Computed values

With r²SCAN, we obtain for GeSiC in I$\bar{4}$m2 a unit-cell volume of 167.8 Å³, a number of formula units Z of 4 and a volume per atom of 13.98 Å³.
With r²SCAN+rVV10, we obtain for TlKCl in Cmcm a unit-cell volume of 748.8 Å³, a number of atoms in the cell of 24 and a volume per atom of 31.20 Å³.
Calculations on GaAlP$_{2}$ in P$\bar{4}$m2 with DFT-LDA yield a unit-cell volume of 80.14 Å³ and a number of formula units Z of 1.
Calculations on BaRbSbCl$_{6}$ in P312 with r²SCAN0 yield a unit-cell volume (Z = 1) of 334.5 Å³.
With GAM, we obtain for In$_{2}$Ni$_{4}$YLa in P$\bar{6}$m2 a unit-cell volume (8 atoms) of 155.0 Å³ and a volume per atom of 19.38 Å³.
With r²SCAN, we obtain for ordered Ta$_{0.5}$Nb$_{1.5}$S$_{5}$ in P1 a unit-cell volume (14 atoms) of 315.3 Å³ and a volume per atom of 22.52 Å³.
With CHGNet 0.3.0 (machine-learned potential), we obtain for MoHfO$_{5}$ in Amm2 a unit-cell volume of 204.3 Å³, a number of formula units Z of 2 and a volume per atom of 14.60 Å³.
With r²SCAN, we obtain for SnNb$_{4}$C$_{2}$ in Cmcm a unit-cell volume (28 atoms) of 417.5 Å³.
Calculations on HfNb$_{3}$CN$_{3}$ in P4mm with MS1 yield a unit-cell volume of 88.17 Å³, a number of atoms in the cell of 8 and a volume per atom of 11.02 Å³.
Calculations on MgCuO2 in P-6m2 with DFT-LDA yield a unit-cell volume (4 atoms) of 42.56 Å³ and a volume per atom of 10.64 Å³.
Calculations on MgAs2 in I4122 with rSCAN yield a unit-cell volume of 289.8 Å³ and a number of formula units Z of 4.
With SevenNet-l3i5 (machine-learned potential), we obtain for GaAl$_{3}$N$_{4}$ in P$\bar{4}$3m a unit-cell volume of 87.15 Å³ and a number of formula units Z of 1.
With r²SCAN, we obtain for LaCoNiGe2 in I-4m2 a unit-cell volume of 173.9 Å³ and a number of atoms in the cell of 10.
Calculations on W$_{3}$Ti in P2/m with DFT-LDA yield a unit-cell volume (4 atoms) of 60.78 Å³.
With r²SCAN+U, we obtain for Sc$_{2}$CoO$_{4}$ in Fd$\bar{3}$m a unit-cell volume of 669.2 Å³, a number of atoms in the cell of 56 and a volume per atom of 11.95 Å³.
Calculations on Mg2Cd2CaZnO6 in Cm with r²SCAN+D3(BJ)-ATM yield a unit-cell volume (24 atoms) of 334.9 Å³.